We ran DFT-r2SCAN on the V-W-Mn compound V5WMn6 [#65] and found that its formation energy per atom is -0.13 eV/atom.
We ran DFT-r2SCAN on CsMg4PAs2 [#123] and found that its formation energy per atom is -0.83 eV/atom.
We ran r²SCAN+rVV10 on C17H11BrN2 [#2] and found that its formation energy per atom is 0.05 eV/atom.
We ran DFT-r2SCAN on the Pd-Au compound PdAu2 [#65] and found that its formation energy per atom is -0.10 eV/atom.
When the Pt-Cu-Ag compound Pt3CuAg2 [#164] is calculated with DFT-r2SCAN, the formation energy per atom is -0.11 eV/atom.
When Hf3Mo2Ag [P4/mmm] is calculated with DFT-r2SCAN, the formation energy per atom is -0.05 eV/atom.
When lanthanum phosphide (LaP7) [#14] is calculated with DFT-r2SCAN, the formation energy per atom is -0.53 eV/atom.
We ran DFT-r2SCAN on AgCr2As2S4 [#156] and found that its formation energy per atom is -0.59 eV/atom.
We ran PET-OMAD-S (machine-learned potential) on Ta2Mo2CN [Pm] and found that its formation energy per atom is -0.55 eV/atom.
When manganese nickel aluminum boride (Mn2NiAl2B2) [#65] is calculated with RPA@PBEsol (remark: doubtful: it includes the strain energy of another functional's geometry), the formation energy per atom is -0.47 eV/atom.
When Sc4AsS3 [#139] is calculated with r²SCAN+rVV10, the formation energy per atom is -2.03 eV/atom.
We ran revTPSS on gamma-brass Ir2Zn11 and found that its formation energy per atom is -0.19 eV/atom.
When Ba2Cu7(AsO4)6 [#2] is calculated with DFT-r2SCAN, the formation energy per atom is -1.41 eV/atom.
When radium cadmium antimonide (RaCd2Sb2) [#164] is calculated with r²SCAN+SOC (remark: doubtful: it includes the strain energy of another functional's geometry), the formation energy per atom is -0.64 eV/atom.
We ran DFT-HSE06 on sapphire (alumina) and found that its formation energy per atom is -3.15 eV/atom. In experiments on it, the formation enthalpy is -3.4613 eV/atom (α, 298 K).
When EuVO3Cl [P21/c] is calculated with DFT-r2SCAN, the formation energy per atom is -2.87 eV/atom.